Computed values

When cubic barium nickel tungstate (Ba2NiWO6) (Fm-3m) is calculated with PBEsol+U, the ωLO,max is 706 cm⁻¹.